HSE gives the point defect O_i in M-yttrium tantalate (remark: further charges may be stable) a charge-state transition level (2+/0) referenced to the VBM of 0.81 eV, a charge-state transition level (2+/0) under the CBM of 4.90 eV, a charge-state transition level (0/2−) referenced to the VBM of 2.87 eV and a charge-state transition level (0/2−) under the CBM of 2.84 eV.

r2SCAN+rVV10 with HSE06 band edges predicts that the point defect V_Mg in AgMg2AlTe4 (space group I-42m, #121) (remark: further charges may be stable) has a charge-state transition level (2+/+) referenced to the VBM of 0.06 eV, a charge-state transition level (2+/+) under the CBM of 2.62 eV, a charge-state transition level (−/2−) referenced to the VBM of 1.16 eV and a charge-state transition level (−/2−) under the CBM of 1.52 eV.

r2SCAN+rVV10 with HSE06 band edges gives interstitial Ac in AcCl3 (space group P63/m) a charge-state transition level (3+/2+) referenced to the VBM of 5.07 eV, a charge-state transition level (3+/2+) under the CBM of 1.30 eV, a charge-state transition level (2+/+) referenced to the VBM of 5.22 eV, a charge-state transition level (2+/+) under the CBM of 1.15 eV, a charge-state transition level (+/0) referenced to the VBM of 5.89 eV and a charge-state transition level (+/0) under the CBM of 0.48 eV.

HSE predicts that the point defect Mg_Cu in Cu2HgSnS4 (space group I-42m, #121) (remark: further charges may be stable) has a charge-state transition level (+/0) referenced to the VBM of 0.69 eV and a charge-state transition level (+/0) under the CBM of 0.00 eV.

HSE predicts that the point defect Hg_Ag in Ag2HgGeS4 (space group Pc, #7) (2a position with (x, y, z) = (0.23, 0.32, 0.75)) has a charge-state transition level (+/0) referenced to the VBM of 1.52 eV and a charge-state transition level (+/0) under the CBM of 0.01 eV.

r2SCAN with HSE06 band edges predicts that the point defect O_S in Y3ONS2 (space group C2/m, #12) (crystallographic site 4i, (x, y, z) = (0.22, 0, 0.15)) has a charge-state transition level (+/0) referenced to the VBM of 0.24 eV and a charge-state transition level (+/0) under the CBM of 2.99 eV.

PBE0 gives the (Y_Ge + H_i) complex in alpha-quartz germanium dioxide (space group P3_121, #152) (remark: the host may rearrange around Y_Ge–H_i(-2); at or just beyond a band edge in HSE06) a charge-state transition level (0/2−) referenced to the VBM of 5.85 eV and a charge-state transition level (0/2−) under the CBM of 0.36 eV.

r²SCAN gives Sr on Hf's site next to Y on Hf's site in HfZrO4 (space group Pc) (an ordered alloy) (remark: the host may rearrange around Sr_Hf–Y_Hf(+2); the host may rearrange around Sr_Hf–Y_Hf(+1)) a charge-state transition level (2+/+) referenced to the VBM of -0.18 eV.

HSE predicts that the point defect O_i in Sr2In2O5 (space group C2/m, #12) (remark: further charges may be stable) has a charge-state transition level (+/0) referenced to the VBM of 0.40 eV, a charge-state transition level (+/0) under the CBM of 2.63 eV, a charge-state transition level (0/2−) referenced to the VBM of 2.28 eV and a charge-state transition level (0/2−) under the CBM of 0.75 eV.

HSE predicts that V on In's site in Ba3InSe4Br (space group I4/mcm) has a charge-state transition level (2+/+) referenced to the VBM of 0.40 eV, a charge-state transition level (2+/+) under the CBM of 2.75 eV, a charge-state transition level (+/0) referenced to the VBM of 0.93 eV, a charge-state transition level (+/0) under the CBM of 2.22 eV, a charge-state transition level (0/−) referenced to the VBM of 2.35 eV and a charge-state transition level (0/−) under the CBM of 0.80 eV.

DD-RSH-CAM predicts that Ta on Zn's site in ZnTa2O6 (space group P42/mnm) (remark: further charges may be stable) has a charge-state transition level (3+/2+) referenced to the VBM of 4.54 eV, a charge-state transition level (3+/2+) under the CBM of 0.92 eV, a charge-state transition level (2+/−) referenced to the VBM of 4.65 eV and a charge-state transition level (2+/−) under the CBM of 0.81 eV.

DD-RSH-CAM gives the point defect V_O in Sr6CaZr(BO3)6 (space group R-3, #148) (18f (0.01, 0.26, 0.19)) a charge-state transition level (2+/0) referenced to the VBM of 5.52 eV, a charge-state transition level (2+/0) under the CBM of 2.76 eV, a charge-state transition level (0/−) referenced to the VBM of 6.98 eV and a charge-state transition level (0/−) under the CBM of 1.30 eV.

HSE gives the point defect Na_W in 2H-tungsten disulfide (space group P6_3/mmc, #194) a charge-state transition level (0/−) referenced to the VBM of 0.23 eV, a charge-state transition level (0/−) under the CBM of 1.35 eV, a charge-state transition level (−/2−) referenced to the VBM of 1.03 eV and a charge-state transition level (−/2−) under the CBM of 0.56 eV.

r2SCAN with HSE06 band edges predicts that the point defect Ca_i in CaY2S4 (space group Pnma, #62) (remark: further charges may be stable) has a charge-state transition level (2+/+) referenced to the VBM of 2.34 eV, a charge-state transition level (2+/+) under the CBM of 0.13 eV, a charge-state transition level (+/0) referenced to the VBM of 2.43 eV and a charge-state transition level (+/0) under the CBM of 0.03 eV.

HSE predicts that the (Cl_O + Cu_Zn) complex in wurtzite zinc oxide (space group P6_3mc, #186) has a charge-state transition level (+/0) referenced to the VBM of 2.06 eV and a charge-state transition level (+/0) under the CBM of 0.47 eV.

r2SCAN+rVV10 with HSE06 band edges gives the point defect I_Te in BaSc2Te4 (space group Pnma, #62) (4c position, (x, y, z) = (0.3, 0.25, 0.85)) a charge-state transition level (+/0) referenced to the VBM of 1.02 eV and a charge-state transition level (+/0) under the CBM of 0.02 eV.

r2SCAN with HSE06 band edges predicts that the point defect C_O in NZP-type rubidium zirconium phosphate (36f (0.05, 0.21, 0.2)) (remark: further charges may be stable) has a charge-state transition level (4+/2+) referenced to the VBM of 1.46 eV, a charge-state transition level (4+/2+) under the CBM of 4.86 eV, a charge-state transition level (2+/0) referenced to the VBM of 2.50 eV, a charge-state transition level (2+/0) under the CBM of 3.82 eV, a charge-state transition level (0/−) referenced to the VBM of 4.01 eV and a charge-state transition level (0/−) under the CBM of 2.32 eV.

HSE gives the point defect S_O in coesite (silica) (8f (0.21, 0.46, 0.98)) a charge-state transition level (2+/+) referenced to the VBM of 0.60 eV, a charge-state transition level (2+/+) under the CBM of 7.11 eV, a charge-state transition level (+/0) referenced to the VBM of 1.56 eV and a charge-state transition level (+/0) under the CBM of 6.15 eV.

r2SCAN with HSE06 band edges predicts that interstitial H in chalcopyrite ZnGeAs2 (space group I-42d) has a charge-state transition level (+/−) referenced to the VBM of 0.74 eV and a charge-state transition level (+/−) under the CBM of 0.29 eV.

HSE gives the point defect Al_Si in stannite Cu2CdSiTe4 a charge-state transition level (0/−) referenced to the VBM of 0.04 eV and a charge-state transition level (0/−) under the CBM of 1.25 eV.

HSE gives the point defect Li_Mg in magnesium aluminate spinel (remark: further charges may be stable) a charge-state transition level (0/−) referenced to the VBM of 0.98 eV and a charge-state transition level (0/−) under the CBM of 6.19 eV.

HSE predicts that Ga on Cu's site in chalcopyrite CuGaSe2 (space group I-42d) (remark: further charges may be stable) has a charge-state transition level (2+/0) referenced to the VBM of 1.15 eV and a charge-state transition level (2+/0) under the CBM of 0.27 eV.

HSE predicts that the point defect V_P in Ca3Al2P4 (space group C2/c, #15) (8f (0.16, 0.09, 0.94)) has a charge-state transition level (3+/2+) referenced to the VBM of 0.09 eV, a charge-state transition level (3+/2+) under the CBM of 1.84 eV, a charge-state transition level (2+/+) referenced to the VBM of 0.14 eV, a charge-state transition level (2+/+) under the CBM of 1.79 eV, a charge-state transition level (+/0) referenced to the VBM of 1.46 eV and a charge-state transition level (+/0) under the CBM of 0.47 eV.

HSE gives the (Fe_Ga + S_O) complex in β-gallium oxide (remark: Fe_Ga–S_O(+4) may not be converged) a charge-state transition level (4+/2+) referenced to the VBM of 1.18 eV and a charge-state transition level (4+/2+) under the CBM of 3.01 eV.